Calculated properties

crystal  space group  method  result
Hf₂SiAs₃  P4̄m2  BEEF-vdW  unit cell volume 110.4 Å³; number of atoms in the cell 6; volume per atom 18.40 Å³
ordered HfRhAs₀.₅P₀.₅  P4̄m2  SevenNet-0 (machine-learned potential)  unit cell volume 109.7 Å³; number of atoms in the cell 6
CuIrLaCa  Amm2  MS1  unit cell volume 188.2 Å³; number of formula units Z 2; volume per atom 23.53 Å³
Ga₄B₂P₄SbAs  C222  DFT (r2SCAN)  unit cell volume (24 atoms) 449.0 Å³
NaCl-type ytterbium monosulfide  -  DFT-PBE  unit cell volume 173.9 Å³; number of atoms in the cell 8
Bi₂Na₄O  P2/m  vdW-DF3-opt2  unit cell volume (42 atoms) 961.8 Å³
NiHfGe₂Si₂  C2  PET-OMat-S (machine-learned potential)  unit cell volume (12 atoms) 188.6 Å³
Hf₃Sr₂BaO₉  P4/mmm  AM05  unit cell volume 210.0 Å³; number of formula units Z 1; volume per atom 14.00 Å³
Zr2PdPtSn2  Pm  DFT (r2SCAN)  unit cell volume 516.5 Å³; number of formula units Z 4
Sc3BiSe4Te2  Cm  DFT (LDA)  unit cell volume 513.9 Å³; number of atoms in the cell 20; volume per atom 25.70 Å³
ordered Al₀.₅In₀.₅P₀.₅Sb₀.₅  Pmm2  PET-MAD-S 1.6 (machine-learned potential)  unit cell volume (4 atoms) 108.9 Å³; volume per atom 27.23 Å³
CoCuYBaO₅  P4mm  DFT (r2SCAN)  unit cell volume (Z = 1) 113.3 Å³; volume per atom 12.59 Å³